Simulation summary

Ra₆S₅ (space group C2/m, No. 12) by r2SCAN+rVV10 -> nearest neighbours (Ra–S) 3.28 Å
Pt₅ZnSe (space group P4/mmm, No. 123) by SevenNet-l3i5 (machine-learned potential) -> volume 16.3 Å³/atom
SnB4O7 (space group Pmn21), Si on B's site, site 4b at 0.12 0.67 0.45, in the growth that favours it most by r2SCAN with HSE06 band edges -> formation energy with Fermi level at valence band top (charge +1) -0.59 eV, formation energy with Fermi level at valence band top (charge -1) 8.33 eV
MgZrIrIn (space group F4̄3m, No. 216), at 300 K by r²SCAN -> frequency below which heat is carried (50%) 60 cm-1, frequency below which heat is carried (90%) 122 cm-1
LuCoGe₂ (space group Cmcm, No. 63) by r²SCAN -> colour CIELAB (L*) 68, colour CIELAB (a*) 4, colour CIELAB (b*) -3, colour CIELAB (C*) 5
Cmce LaOS(201) on I-42m Cu2CdGeTe4(001) by r2SCAN+rVV10 -> work of separation 0.605 J/m², shortest distance across 1.90 Å, interface dipole -0.521 eV
CsNaO (space group P4/nmm) by GW (G0W0 from HSE06) -> calculated band gap 3.07 eV
chalcopyrite ZnSnP₂, Ag(Zn), 1 in 8 by PBEsol -> substitution energy 1.30 eV